a switching path (energies and Berry phases in r2SCAN+D4) predicts that Bi2Ge4Se7 in Cm has an ideal switching field of 5.0 MV/cm.

a symmetry test for polarity (on r2SCAN+rVV10's structure) predicts that CuZn2GaTe4 in #121 has an ideal switching field of 0 MV/cm.

a switching path (energies and Berry phases in r2SCAN) predicts that lithium antimonate (LiSbO3) in #161 has an ideal switching field of 8.8 MV/cm.